Simulation summary

* Fe2HfSnO6 (P1): r²SCAN+U Curie temperature 56 K, mean-field transition temperature T_MF 82 K, Curie–Weiss temperature -82 K, magnon bandwidth W 11 meV
* rhombohedral TlCrS₂ (R3m): r2SCAN meta-GGA Curie temperature 66 K, mean-field transition temperature T_MF 185 K, Curie–Weiss temperature 185 K, magnon bandwidth W 49 meV [observed: TlCrS2 (phase not stated): Curie temperature 125 K (powder), Curie-Weiss temperature 120 K (powder, magnetic susceptibility)]
* monoclinic Rb₂NaCrO₄ (P2₁): r²SCAN+U Curie temperature 8.8 K, mean-field transition temperature T_MF 12 K, Curie–Weiss temperature 12 K, magnon bandwidth W 9.1 meV, magnon stiffness constant D 28 meV Å², exchange stiffness 0.08 pJ/m
* triclinic AgNi₂F₆ (P-1): r²SCAN+U Curie temperature 71 K, mean-field transition temperature T_MF 138 K, Curie–Weiss temperature -80 K, magnon bandwidth W 122 meV, magnon stiffness constant D 57 meV Å², exchange stiffness 0.74 pJ/m